Calculated properties

Crystal & Symmetry & Functional & r2SCAN-calculated gap including spin-orbit effects [eV] \\
\hline
calcium bismuth oxide (CaBiO3) & R3 & r2SCAN with spin–orbit coupling & 1.12 \\
strontium platinum oxide (SrPtO3) & Pnma & r2SCAN with spin–orbit coupling & 0.61 \\
Cs3(B12H12)At & R-3m & r2SCAN with spin–orbit coupling & 3.94 \\
cesium potassium copper phosphide (Cs3KCu2P2) & Pm & r2SCAN with spin–orbit coupling & 0.95 \\